Calculated properties

Compound & Symmetry & Theory & Result \\
\hline
Cd2Th3C & P4132, cubic & r²SCAN & unit-cell volume (24 atoms) 585.1 Å³; volume per atom 24.38 Å³ \\
ReTeS & F-43m, cubic & r2SCAN+rVV10 & volume of the conventional unit cell (48 atoms) 1023 Å³ \\